Formula & Space group & Case & Theory & Osmium isomer shift δ$_{IS}$ (rel. to Ir-189 source) [mm/s] \\
\hline
C$_{12}$H$_{8}$Cl$_{2}$N$_{2}$O$_{2}$Os & Pc, #7 & 189Os Mössbauer spectrum & r2SCAN+rVV10 & 0.23 \\